First-principles data

Within DFT-PBEsol, Cl5In2K3 (I4/mmm, #139) (on the lattice of K3In2Br5) (remark: without LO-TO splitting) is found to have a top optical phonon of 152 cm⁻¹.
a-SiBAlON (28.7 at.% Si, 4.4 at.% B, 3.7 at.% Al, 50.6 at.% O and 12.6 at.% N) was studied in r2SCAN+rVV10 (remark: a learned potential made the glass), where its harmonic heat capacity (500 K) equals 0.993 J/(g K) and its harmonic heat capacity (600 K) equals 1.06 J/(g K).